DFT results

compound, symmetry, functional, result
C20H15NO, P-1, r2SCAN+rVV10, "number of 2p electrons per nitrogen atom in filled states 2.6; nitrogen 2p band centre (filled states only, valence band top at zero) -6.77 eV"
CsNbS3, P21/m, r2SCAN+rVV10, "number of 5p electrons per cesium atom in filled states 6.0; cesium 5p band centre (filled states only, valence band top at zero) -7.47 eV; number of 4d electrons per niobium atom in filled states 3.8; number of 3p electrons per sulfur atom in filled states 4.6; sulfur 3p band centre (filled states only, valence band top at zero) -2.00 eV"
HfNi₄Ga, F-43m, r2SCAN, number of 5d electrons per hafnium atom in filled states 3.2; DOS-weighted average of E − E_F over occupied Hf 5d states -3.25 eV; number of 3d electrons per nickel atom in filled states 8.8; DOS-weighted average of E − E_F over occupied Ni 3d states -2.24 eV; number of 4s electrons per gallium atom in filled states 1.2; DOS-weighted average of E − E_F over occupied Ga 4s states -7.57 eV
FeNi₂GaN, P4/mmm, r2SCAN, number of 4p electrons per gallium atom in filled states 2.5; DOS-weighted average of E − E_F over occupied Ga 4p states -4.09 eV; number of 2p electrons per nitrogen atom in filled states 4.3; DOS-weighted average of E − E_F over occupied N 2p states -6.99 eV
Rb₈Au₂O₃, C2/m, r2SCAN+rVV10, "number of 4p electrons per rubidium atom in filled states 6.0; rubidium 4p band centre (filled states only, valence band top at zero) -11.03 eV; number of 5d electrons per gold atom in filled states 10; gold 5d band centre (filled states only, valence band top at zero) -3.16 eV; number of 2p electrons per oxygen atom in filled states 5.4; oxygen 2p band centre (filled states only, valence band top at zero) -0.27 eV"
ScZr₂Sb, Cmcm, r2SCAN, number of 5p electrons per antimony atom in filled states 4.0; DOS-weighted average of E − E_F over occupied Sb 5p states -3.38 eV
CrRh, Cmmm, r2SCAN, number of 3d electrons per chromium atom in filled states 4.9; DOS-weighted average of E − E_F over occupied Cr 3d states -2.11 eV; number of 4d electrons per rhodium atom in filled states 8.3; DOS-weighted average of E − E_F over occupied Rh 4d states -2.96 eV
CaLa2Ag2, P4/mbm, r2SCAN, number of 5d electrons per lanthanum atom in filled states 2.4; DOS-weighted average of E − E_F over occupied La 5d states -1.35 eV; number of 4f electrons per lanthanum atom in filled states 0.1; DOS-weighted average of E − E_F over occupied La 4f states -1.44 eV; number of 4d electrons per silver atom in filled states 9.7; DOS-weighted average of E − E_F over occupied Ag 4d states -5.19 eV
LuYO3, P63/mmc, r2SCAN, "number of 5d electrons per lutetium atom in filled states 1.3; lutetium 5d band centre (filled states only, valence band top at zero) -2.91 eV; number of 4f electrons per lutetium atom in filled states 14; lutetium 4f band centre (filled states only, valence band top at zero) -1.79 eV; number of 4d electrons per yttrium atom in filled states 1.1; yttrium 4d band centre (filled states only, valence band top at zero) -2.34 eV"
Sc₂AlGe₂, C2/m, r2SCAN, number of 3d electrons per scandium atom in filled states 2.0; DOS-weighted average of E − E_F over occupied Sc 3d states -1.87 eV; number of 3p electrons per aluminum atom in filled states 2.2; DOS-weighted average of E − E_F over occupied Al 3p states -4.40 eV; number of 4s electrons per germanium atom in filled states 1.3; DOS-weighted average of E − E_F over occupied Ge 4s states -9.18 eV
LiEuBO₃, C2/m, r2SCAN, number of 2p electrons per oxygen atom in filled states 4.9; DOS-weighted average of E − E_F over occupied O 2p states -6.91 eV
Am2MoN4, Fddd, r2SCAN, number of 6d electrons per americium atom in filled states 1.4; DOS-weighted average of E − E_F over occupied Am 6d states -3.57 eV; number of 5f electrons per americium atom in filled states 6.3; DOS-weighted average of E − E_F over occupied Am 5f states -0.90 eV; number of 4d electrons per molybdenum atom in filled states 3.8; DOS-weighted average of E − E_F over occupied Mo 4d states -4.58 eV
Sc2Zr4In3C3, C2/c, r2SCAN, number of 3d electrons per scandium atom in filled states 1.7; DOS-weighted average of E − E_F over occupied Sc 3d states -1.87 eV; number of 4d electrons per zirconium atom in filled states 2.9; DOS-weighted average of E − E_F over occupied Zr 4d states -2.27 eV; number of 5s electrons per indium atom in filled states 1.2; DOS-weighted average of E − E_F over occupied In 5s states -5.02 eV
MgMn₃CrO₈, C2/m, r2SCAN+U, "number of 3d electrons per manganese atom in filled states 4.8; manganese 3d band centre (filled states only, valence band top at zero) -5.08 eV; number of 3d electrons per chromium atom in filled states 4.1; chromium 3d band centre (filled states only, valence band top at zero) -3.72 eV; number of 2p electrons per oxygen atom in filled states 5.0; oxygen 2p band centre (filled states only, valence band top at zero) -4.57 eV"
Y2Rh12Sb7, P-3, r2SCAN, number of 5p electrons per antimony atom in filled states 3.2; DOS-weighted average of E − E_F over occupied Sb 5p states -4.53 eV
Na₃Ca₂RhO₆, C2/m, r2SCAN, "number of 4d electrons per rhodium atom in filled states 6.7; rhodium 4d band centre (filled states only, valence band top at zero) -4.10 eV; number of 2p electrons per oxygen atom in filled states 5.1; oxygen 2p band centre (filled states only, valence band top at zero) -2.34 eV"
Mn₃Pd₁₂Ga, P4/mmm, r2SCAN, number of 3d electrons per manganese atom in filled states 5.4; DOS-weighted average of E − E_F over occupied Mn 3d states -2.89 eV; number of 4d electrons per palladium atom in filled states 9.3; DOS-weighted average of E − E_F over occupied Pd 4d states -2.71 eV; number of 4s electrons per gallium atom in filled states 1.2; DOS-weighted average of E − E_F over occupied Ga 4s states -6.48 eV
Ba₂Au₅In₃, Ibam, r2SCAN, number of 5p electrons per indium atom in filled states 2.5; DOS-weighted average of E − E_F over occupied In 5p states -2.89 eV
P, P2/m, r2SCAN+rVV10, "number of 3p electrons per phosphorus atom in filled states 3.3; phosphorus 3p band centre (filled states only, valence band top at zero) -4.46 eV"
Mg2SBr2, R-3m, r2SCAN+rVV10, "number of 3p electrons per sulfur atom in filled states 5.5; sulfur 3p band centre (filled states only, valence band top at zero) -1.67 eV; number of 4p electrons per bromine atom in filled states 5.7; bromine 4p band centre (filled states only, valence band top at zero) -1.79 eV"
SrCoZn2Ga, P4/mmm, r2SCAN, number of 4p electrons per gallium atom in filled states 2.9; DOS-weighted average of E − E_F over occupied Ga 4p states -2.65 eV
BaMg₂AuGa, I4mm, r2SCAN, number of 5p electrons per barium atom in filled states 6.0; DOS-weighted average of E − E_F over occupied Ba 5p states -13.71 eV; number of 5d electrons per gold atom in filled states 9.8; DOS-weighted average of E − E_F over occupied Au 5d states -4.71 eV; number of 4s electrons per gallium atom in filled states 1.7; DOS-weighted average of E − E_F over occupied Ga 4s states -5.90 eV
C₆H₁₉N₇O₄, P-1, r2SCAN+rVV10, "number of 2p electrons per carbon atom in filled states 2.2; carbon 2p band centre (filled states only, valence band top at zero) -5.27 eV; number of 1s electrons per hydrogen atom in filled states 0.6; hydrogen 1s band centre (filled states only, valence band top at zero) -6.29 eV; number of 2p electrons per oxygen atom in filled states 4.7; oxygen 2p band centre (filled states only, valence band top at zero) -2.59 eV"
Sc6PdIn3, P21/m, r2SCAN, number of 3d electrons per scandium atom in filled states 1.8; DOS-weighted average of E − E_F over occupied Sc 3d states -1.41 eV; number of 4d electrons per palladium atom in filled states 9.2; DOS-weighted average of E − E_F over occupied Pd 4d states -3.56 eV; number of 5s electrons per indium atom in filled states 1.2; DOS-weighted average of E − E_F over occupied In 5s states -5.86 eV